[PBEsol+U] MoSbF₆ in #148: atomic volume = 14.3 A^3/atom